Simulation summary

According to DFT-r2SCAN, Cu2CoTe3 (space group C2/m) has an enthalpy of formation of -0.04 eV/atom. At the DFT-r2SCAN level, ScTe<sub>5</sub> (space group P-1, #2) shows a bulk modulus B<sub>0</sub> of 14 GPa.